DFT results

TiNbCuZnGa4 (P4/mmm) / r²SCAN / volume of the unit cell: 118.0 Å³ / number of atoms in the cell: 8 / volume per atom: 14.75 Å³
HfTi4Mn (P-1, No. 2) / PET-OMat-S (machine-learned potential) / volume of the unit cell (6 atoms): 100.3 Å³
Na2BaSbH (P4/mbm, No. 127) / HSEsol / volume of the unit cell: 266.2 Å³ / number of formula units Z: 2 / volume per atom: 26.62 Å³
Ruddlesden-Popper barium orthoplumbate (I4/mmm, No. 139) / r²SCAN / volume of the unit cell: 248.6 Å³ / number of atoms in the cell: 14
In2PAs (P3m1, No. 156) / r²SCAN / volume of the unit cell: 325.1 Å³ / number of formula units Z: 3
Mg2Al2S3Te2 (P-3m1) / MACE-MPA-0+D3(BJ) (machine-learned potential) / volume of the unit cell (9 atoms): 214.1 Å³
Zr4NiCo (I422) / MACE-MPA-0 (machine-learned potential) / volume of the unit cell: 222.7 Å³ / number of atoms in the cell: 12
FrLiMgTe2 (I-4m2, No. 119) / PET-MAD-S 1.6 (machine-learned potential) / volume of the unit cell: 347.6 Å³ / number of formula units Z: 2 / volume per atom: 34.76 Å³